1. TiPbF6 [R-3m, no. 166]: DFT (r2SCAN) m_h* (ab plane) 8.7 m₀, hole effective mass along the c axis 0.92 m₀
2. tetragonal TaYBa2O6: DFT (r2SCAN) frequency of the highest phonon mode 815 cm-1, average phonon wavenumber 280 cm-1, Debye temperature from the mean phonon frequency 537 K, maximum phonon gap width Δω_max 110 cm-1, ZPE 52.1 meV atom⁻¹, isochoric specific heat capacity (298 K) 0.324 kJ/(kg K)
3. P4/nmm SrTiN2(001) on F-43m InP(100): r2SCAN+rVV10 interface separation energy 0.794 J/m^2, d_min (film–substrate) 2.12 Å, potential step due to the interface dipole -1.54 eV
4. Sn3SrSe4 [Cmmm, no. 65]: r2SCAN+rVV10 Im ε_inter at ħω = 3 eV 18, Im ε_inter at ħω = 5 eV 8.0
5. PdTaTi [P4/nmm, no. 129]: DFT (r2SCAN) resistivity–mean free path product along the worst axis 15.1 ×10⁻¹⁶ Ω m²
6. ZnCo3F8 [C222]: r2SCAN+U and HSE06 optical dielectric constant 2.20, ε_ionic 2.60, n 1.48, optical anisotropy Δn 0.069, reflectance R (hν < E_g) 0.038, electronic polarizability 10.7 Å³ per formula unit
7. Sr2GeSe4 [Ama2], Al on Ge's site: hybrid DFT (HSE06) (remark: further charges may be stable) (+/-) defect level above the top of the valence band 0.49 eV, (+/-) defect level below the bottom of the conduction band 2.21 eV
8. V2AlB2 [Cmmm]: PBEsol+DMFT maximum dynamically screened moment of a d shell in the paramagnetic state 0.408 Bohr magnetons, largest instantaneous d-electron local moment 1.843 Bohr magnetons, m*/m_band 1.357